Calculated properties

[GGA-PBEsol] ordered In0.5Al0.5Se (R3m), neutral Se vacancy (V_Se) (site 2 of 2), 28 atoms per supercell: calculated HOMO-LUMO gap = 0.000 eV